Computed values

- Ba$_2$CaBi$_2$CuF$_{14}$ (C2/c, monoclinic): HSE maximum absolute local magnetic moment on Cu (atomic-sphere integration) 0.82 μB
- wurtzite ZnO (P6$_3$mc, hexagonal), Au atom occupying a Zn lattice site: HSE zero-phonon transition energy for hole capture by the q = -1 defect 1.55 eV, relaxation energy for hole capture in charge state -1 0.65 eV, mean phonon energy of the q → q + 1 hole-capture transition with q = -1 47 meV, ΔE$_b$ (classical, nonradiative hole capture, q = -1) 0.31 eV, luminescence peak if a centre of charge -1 captures a hole radiatively 0.90 eV, free-to-bound emission linewidth at 300 K (hole capture in charge state -1) 0.48 eV
- Sc$_5$PdAg$_4$ (P4/mmm, tetragonal): r²SCAN reflectance at 450 nm 33 %, reflectance at 550 nm 33 %, reflectance at 633 nm 46 %, reflectance at 650 nm 49 %
- Ti$_4$CoIr (P4$_2$/mmc, tetragonal): r²SCAN largest local moment 1.12 μB, net magnetization 0.01 T, magnitude of the spin polarization at the Fermi level 8 %, lowest energy among non-FM spin configurations, referenced to FM 23 meV per magnetic atom
- Ti$_3$V$_3$Ga$_2$ (R32, rhombohedral): r²SCAN net spin moment 0.00 Bohr magnetons per atom
- LaZr$_4$Se$_8$ (R$\bar{3}$m, rhombohedral): r2SCAN+rVV10 real part of the relative permittivity at 633 nm 12, ε$_2$ at 633 nm 4.6
- Sb$_4$As$_2$SeS$_2$ (P1, triclinic), ordered P1 structure: optB88-vdW (remark: doubtful: it includes the strain energy of another functional's geometry) E$_{form}$ -0.15 eV/atom
- Sr3CaCu2O6 (Cm): r2SCAN+U net spin moment 0.00 Bohr magnetons per atom
- Hg$_2$CdTeSe$_2$ (Cmc2$_1$, orthorhombic): r2SCAN+rVV10 E$_{form}$ -0.34 eV/atom
- FeNb2O6 (P42/mnm): r2SCAN+U E_above_hull 24 meV/atom, D$_{calc}$ 5.36 g/cm³
- Ti$_4$V(PO$_4$)$_6$ (R$\bar{3}$, rhombohedral): r2SCAN+U volume 12.6 A^3/atom
- defect chalcopyrite ZnGa$_2$Se$_4$ (I$\bar{4}$, tetragonal), Ga-on-Zn antisite: r2SCAN with HSE06 band edges charge-state transition level (0/+1) referenced to the VBM 2.40 eV, charge-state transition level (0/+1) under the CBM 0.12 eV, charge-state transition level (-1/0) referenced to the VBM 2.43 eV, charge-state transition level (-1/0) under the CBM 0.09 eV